Computed values

r²SCAN+rVV10 gives Zr5P2S4 (R-3m) an ω_p of 2.14 eV, a square root of the mean-square Fermi velocity of 3.51 ×10⁵ m/s, a resistivity–mean free path product (ρλ) of 48.7 ×10⁻¹⁶ Ω m², a minimum plasma energy ħω_p of 0.76 eV, a max. plasma freq. of 2.56 eV and a ρ_0λ along the best axis of 35.8 ×10⁻¹⁶ Ω m². r²SCAN predicts that hexagonal AuLaCa (P-62m) has an ω_p of 2.47 eV, a square root of the mean-square Fermi velocity of 2.57 ×10⁵ m/s, a resistivity–mean free path product (ρλ) of 23.1 ×10⁻¹⁶ Ω m², a minimum plasma energy ħω_p of 2.23 eV, a max. plasma freq. of 2.89 eV and a ρ_0λ along the best axis of 17.4 ×10⁻¹⁶ Ω m². r²SCAN gives tetragonal InMgBaGe2 (I-4m2) an ω_p of 4.06 eV, a square root of the mean-square Fermi velocity of 6.98 ×10⁵ m/s, a resistivity–mean free path product (ρλ) of 22.5 ×10⁻¹⁶ Ω m², a minimum plasma energy ħω_p of 2.81 eV, a max. plasma freq. of 5.80 eV and a ρ_0λ along the best axis of 11.6 ×10⁻¹⁶ Ω m². r²SCAN+rVV10 predicts that tetragonal Cu2YSb2O4S2 (I4/mmm) has an ω_p of 1.84 eV, a square root of the mean-square Fermi velocity of 2.92 ×10⁵ m/s, a resistivity–mean free path product (ρλ) of 45.2 ×10⁻¹⁶ Ω m², a minimum plasma energy ħω_p of 0.52 eV, a max. plasma freq. of 2.22 eV and a ρ_0λ along the best axis of 31.6 ×10⁻¹⁶ Ω m².